{"compound": "orthorhombic calcium metaplumbate (100) surface", "space_group": "No. 62", "system": "2 O termination above CaO", "method": "r2SCAN meta-GGA", "E_surf [J m⁻²]": 1.1}
{"compound": "cubic AlLi₃Pd₄ (100) surface", "space_group": "No. 229", "method": "DFT (PBEsol)", "E_surf [J m⁻²]": 1.6}
{"compound": "orthorhombic AsPSr₂Zn (110) surface", "space_group": "No. 36", "system": "slab thickness = 8.2 Å", "method": "r²SCAN+D3(BJ)-ATM", "E_surf [J m⁻²]": 1.0}
{"compound": "monoclinic Al₃FeO₈Sr₂ (110) surface", "space_group": "No. 4", "method": "r²SCAN+U", "E_surf [J m⁻²]": 1.4}
{"compound": "monoclinic monocalcium silicate (001) surface", "space_group": "No. 11", "method": "r2SCAN meta-GGA", "E_surf [J m⁻²]": 0.6}
{"compound": "triclinic As₄NiSe₈Tl₂ (001) surface", "space_group": "No. 2", "system": "treated as non-magnetic", "method": "r²SCAN+rVV10", "E_surf [J m⁻²]": 0.2}
{"compound": "monoclinic Co₂FeGe₄ (31-1) surface", "space_group": "No. 12", "method": "r2SCAN meta-GGA", "E_surf [J m⁻²]": 1.2}
{"compound": "Co4Zn", "space_group": "I4/m", "system": "(110) surface, 3.9 Å film", "method": "DFT (PBEsol)", "E_surf [J m⁻²]": 2.9}
{"compound": "NdMg2FeO6", "space_group": "Pc", "system": "(111) surface", "method": "r²SCAN+U", "remark": "may be polar", "E_surf [J m⁻²]": 1.2}
{"compound": "trigonal ordered Ge₀.₁₂₅Si₀.₈₇₅O₂ (10-11) surface", "space_group": "No. 152", "method": "r2SCAN meta-GGA", "remark": "may be polar", "E_surf [J m⁻²]": 2.1}
{"compound": "tetragonal PSc₅Se₄ (100) surface", "space_group": "No. 87", "system": "slab thickness = 17.0 Å", "method": "DFT-LDA", "remark": "doubtful: it includes the strain energy of another functional's geometry", "E_surf [J m⁻²]": 1.1}
{"compound": "β-plumbic oxide (110) surface", "system": "O termination above Pb₂O₂", "method": "r2SCAN meta-GGA", "E_surf [J m⁻²]": 0.8}
{"compound": "hexagonal PbTi₃ (10-10) surface", "space_group": "No. 194", "method": "r2SCAN meta-GGA", "E_surf [J m⁻²]": 1.2}
{"compound": "orthorhombic dibarium germanate (010) surface", "space_group": "No. 33", "method": "r2SCAN meta-GGA", "E_surf [J m⁻²]": 0.8}
{"compound": "cubic ordered Mg₀.₅Zn₀.₅Ag (210) surface", "space_group": "No. 225", "method": "r²SCAN+rVV10", "E_surf [J m⁻²]": 1.3}
{"compound": "tetragonal Mn₂O₆Sn (100) surface", "space_group": "No. 136", "method": "r2SCAN meta-GGA", "E_surf [J m⁻²]": 1.3}
{"compound": "perovskite O₃ScV (001) surface", "system": "2 O termination above O", "method": "r²SCAN+U", "E_surf [J m⁻²]": 1.8}
{"compound": "cubic Ac₃InN (211) surface", "space_group": "No. 221", "method": "r2SCAN meta-GGA", "remark": "perhaps lowered by a distortion", "E_surf [J m⁻²]": 0.8}
{"compound": "cubic ordered In₀.₂₅Al₀.₇₅P (100) surface", "space_group": "No. 215", "method": "r2SCAN meta-GGA", "E_surf [J m⁻²]": 1.3}
{"compound": "trigonal BaHfO₈V₂ (10-12) surface", "space_group": "No. 164", "system": "O termination above O", "method": "r2SCAN meta-GGA", "E_surf [J m⁻²]": 0.6}
{"compound": "tetragonal LaMo₂O₈Tl (101) surface", "space_group": "No. 82", "method": "r2SCAN meta-GGA", "E_surf [J m⁻²]": 0.5}
{"compound": "orthorhombic Ca₂S₄Zr (110) surface", "space_group": "No. 62", "method": "r²SCAN+rVV10", "E_surf [J m⁻²]": 0.9}
{"compound": "orthorhombic AuHo (101) surface", "space_group": "No. 63", "method": "r2SCAN meta-GGA", "E_surf [J m⁻²]": 1.1}
{"compound": "orthorhombic Al₁₂Ba₃S₂₀ (130) surface", "space_group": "No. 31", "method": "r2SCAN meta-GGA", "E_surf [J m⁻²]": 0.6}